DFT results

| Formula | Space group | Theory | Result |
|---|---|---|---|
| ordered Sn$_{1.5}$Ge$_{0.5}$C | P3m1 | PET-MAD-S 1.6 (machine-learned potential) | unit-cell volume (6 atoms) 117.5 Å³ |
| BaCdO$_8$S$_2$ | R$\bar{3}$ | GGA-PBEsol | unit cell volume (hexagonal axes, 36 atoms) 481.0 Å³; volume per atom 13.36 Å³ |
| rock-salt SrTe | - | HSE06+D3 | unit-cell volume (Z = 4) 282.7 Å³ |
| NdRh3C | Pm-3m | PET-OMat-S (machine-learned potential) | volume of the unit cell (Z = 1) 75.40 Å³ |
| CrFO$_4$Tl | C2/m | r²SCAN | conventional cell volume 459.2 Å³; number of atoms in the cell 28 |
| Br$_8$CaLi$_2$Np | P$\bar{1}$ | r²SCAN+U | unit-cell volume 388.2 Å³; number of formula units Z 1 |
| HfN$_3$RuTi | I4mm | GGA-PBEsol | volume of the conventional unit cell 123.3 Å³; number of atoms in the cell 12 |
| HfLi$_4$S$_4$ | I$\bar{4}$2m | optB88-vdW | volume of the conventional unit cell (Z = 2) 390.1 Å³ |
| B$_2$Ce$_2$Ir$_5$ | R$\bar{3}$m | r²SCAN | volume of the unit cell (hexagonal axes) 821.3 Å³; number of formula units Z 6; volume per atom 15.21 Å³ |
| Rb2Ba2Ca3H12 | R-3 | r²SCAN | volume of the conventional unit cell (hexagonal axes, 57 atoms) 994.6 Å³ |
| TiNi6Al | P4/mmm | r²SCAN+rVV10 | unit cell volume 88.37 Å³; number of formula units Z 1; volume per atom 11.05 Å³ |
| MgMoRh6 | P4/mmm | r²SCAN | cell volume (Z = 1) 113.1 Å³ |
| Al$_2$CO | I$\bar{4}$2d | r²SCAN | unit-cell volume (16 atoms) 178.7 Å³ |
| F$_{40}$Ga$_7$MoSn$_8$ | P$\bar{1}$ | r²SCAN | unit cell volume (56 atoms) 790.2 Å³ |
| CuTi$_2$ | I4/mmm | r²SCAN | unit cell volume 91.20 Å³; number of atoms in the cell 6 |
| stannite Cu2HgSiTe4 | I-42m | PET-MAD-S 1.6 (machine-learned potential) | volume of the unit cell (16 atoms) 449.4 Å³; volume per atom 28.09 Å³ |
| TaNbN | P4/nmm | LDA | unit cell volume (Z = 2) 75.22 Å³ |
| ordered CsSnCl$_{1.5}$Br$_{1.5}$ | Pmm2 | r²SCAN | unit cell volume 376.9 Å³; number of atoms in the cell 10 |
| HfRuTe | F$\bar{4}$3m | r²SCAN+rVV10 | unit cell volume 243.1 Å³; number of formula units Z 4 |
| gamma-TiAl | P4/mmm | SCAN+rVV10 | unit cell volume (Z = 1) 31.94 Å³; volume per atom 15.97 Å³ |
| Si$_7$Sn | R3 | MS2 | cell volume V (hexagonal axes) 466.2 Å³; number of formula units Z 3 |
| GaGe$_2$MgY | P3m1 | MS-B86bl | unit-cell volume 110.1 Å³; number of formula units Z 1 |
| Cs$_2$I$_6$Te | Fm$\bar{3}$m | GGA-PBEsol | volume of the conventional unit cell 1562 Å³; number of formula units Z 4 |
| As$_2$PSr$_3$ | P$\bar{6}$2m | GGA-PBEsol | unit-cell volume 347.8 Å³; number of atoms in the cell 12 |